First-principles data

[DFT-r2SCAN] CsCrO3(OH) [P2_1/c]: energy above hull = 22 meV/atom, cohesive energy = 4.36 eV/atom, density = 3.43 g/cm³
[r2SCAN+U] PbCd2NpO6 [R3]: energy above hull = 56 meV/atom, density = 8.41 g/cm³
[DFT-r2SCAN] PaPuMoO6 [P-31c]: energy above hull = 189 meV/atom, cohesive energy = 6.68 eV/atom, density = 8.59 g/cm³, formation energy with spin-orbit coupling = -3.106 eV/atom
[r2SCAN+U] BiVSbO6 [C2/c]: energy above hull = 49 meV/atom, density = 6.83 g/cm³, formation energy with spin-orbit coupling = -1.804 eV/atom
[r2SCAN+U] Ca2NbMoO6 [C2/m]: energy above hull = 0.0 meV/atom, density = 4.90 g/cm³
[DFT-r2SCAN] CaIr2As2 [P3_221]: energy above hull = 58 meV/atom, cohesive energy = 5.09 eV/atom, density = 9.59 g/cm³, formation energy with spin-orbit coupling = -0.649 eV/atom
[r2SCAN+U] HgCo(CO3)2 [R-3]: energy above hull = 0.0 meV/atom, density = 5.86 g/cm³, formation energy with spin-orbit coupling = -1.314 eV/atom
[DFT-r2SCAN] Cs3PdF5 [P4/mbm]: energy above hull = 0.0 meV/atom, cohesive energy = 3.66 eV/atom, density = 4.83 g/cm³
[DFT-r2SCAN] Li2NpO4 [Imma]: energy above hull = 41 meV/atom, cohesive energy = 5.43 eV/atom, density = 6.26 g/cm³, formation energy with spin-orbit coupling = -2.771 eV/atom; vs measured: Li2NpO4 (phase not stated): formation enthalpy -2.7069 eV/atom (298.15 K)
[r2SCAN+U] NaMnBrF2 [P2_1/m]: energy above hull = 55 meV/atom, density = 3.64 g/cm³
[DFT-r2SCAN] Na3LiHf2Se6 [C2/m]: energy above hull = 0.0 meV/atom, cohesive energy = 4.26 eV/atom, density = 5.48 g/cm³, formation energy with spin-orbit coupling = -1.536 eV/atom
[r2SCAN+rVV10] C10H16N4O5 [C2/c]: energy above hull = 143 meV/atom, cohesive energy = 4.66 eV/atom, density = 1.46 g/cm³
[DFT-r2SCAN] K2ZnP2O7 [P42/mnm]: energy above hull = 0.0 meV/atom, cohesive energy = 4.87 eV/atom, density = 3.02 g/cm³
[r2SCAN+rVV10] CsNaMg2Sb2 [P4mm]: energy above hull = 36 meV/atom, cohesive energy = 2.52 eV/atom, density = 3.66 g/cm³, formation energy with spin-orbit coupling = -0.664 eV/atom
[DFT-r2SCAN] NaSrAlF6 [Pna2_1]: energy above hull = 0.0 meV/atom, cohesive energy = 5.14 eV/atom, density = 3.70 g/cm³
[r2SCAN+rVV10] C26H18N6PtS4 [P-1]: energy above hull = 276 meV/atom, cohesive energy = 5.19 eV/atom, density = 1.96 g/cm³, formation energy with spin-orbit coupling = 0.081 eV/atom
[r2SCAN+U] TlCeIn2Br6 [R3]: energy above hull = 50 meV/atom, density = 4.38 g/cm³
[r2SCAN+rVV10] Cs2Ag2SrI6 [C2/m]: energy above hull = 64 meV/atom, cohesive energy = 2.92 eV/atom, density = 4.45 g/cm³, formation energy with spin-orbit coupling = -1.220 eV/atom
[DFT-r2SCAN] K4Ca(CN2)3 [Im-3m]: energy above hull = 41 meV/atom, cohesive energy = 4.77 eV/atom, density = 2.36 g/cm³
[DFT-r2SCAN] Ca2LaNbO6 [R3]: energy above hull = 60 meV/atom, cohesive energy = 6.46 eV/atom, density = 4.71 g/cm³
[r2SCAN+rVV10] C7H7N5S [C2/c]: energy above hull = 242 meV/atom, cohesive energy = 4.82 eV/atom, density = 1.59 g/cm³
[DFT-r2SCAN] La3Ga5SiO14 [P3]: energy above hull = 1 meV/atom, cohesive energy = 5.87 eV/atom, density = 5.73 g/cm³; vs measured: La3Ga5SiO14 (langasite, P321): density 5.7384 g/cm³ (single crystal, X-ray density, single-crystal X-ray diffraction)
[DFT-r2SCAN] Ba2SrO3 [Fddd]: energy above hull = 19 meV/atom, cohesive energy = 5.21 eV/atom, density = 5.71 g/cm³
[DFT-r2SCAN] BiNb3O9 [P2_1/m]: energy above hull = 13 meV/atom, cohesive energy = 6.23 eV/atom, density = 6.27 g/cm³, formation energy with spin-orbit coupling = -2.564 eV/atom